1. Sr3Cu2Zn4 (P-6m2, hexagonal): r2SCAN energy above hull (E_hull) 29 meV atom⁻¹, cohesive energy of the solid 2.29 eV/atom, D(EF) 0.61 per eV per atom, γ_bare 13.05 mJ/(mol K²), mass per unit volume 4.96 g/cc
2. SrPdBi2 (Cmcm, orthorhombic): r²SCAN+rVV10 energy above hull (E_hull) 42 meV atom⁻¹, cohesive energy of the solid 3.51 eV/atom, D(EF) 0.39 per eV per atom, γ_bare 3.64 mJ/(mol K²), mass per unit volume 8.70 g/cc, DFT+SOC formation energy -0.611 eV/atom
3. Y4SnSe2 (Cmcm): r²SCAN+rVV10 energy above hull (E_hull) 35 meV atom⁻¹, cohesive energy of the solid 5.22 eV/atom, D(EF) 0.63 per eV per atom, γ_bare 10.36 mJ/(mol K²), mass per unit volume 5.63 g/cc, DFT+SOC formation energy -1.472 eV/atom
4. CrB2 (P63/mmc, hexagonal): r2SCAN energy above hull (E_hull) 11 meV atom⁻¹, cohesive energy of the solid 5.63 eV/atom, D(EF) 0.29 per eV per atom, γ_bare 2.07 mJ/(mol K²), mass per unit volume 5.26 g/cc; vs observed: CrB2 (P6/mmm): Sommerfeld coefficient = 13.59 mJ/(mol K²), density = 5.2 g/cm³ (theoretical density)